Simulation summary

At the r²SCAN level, NiPdTe (space group #62) shows a density of states at the Fermi level of 0.48 per eV per atom.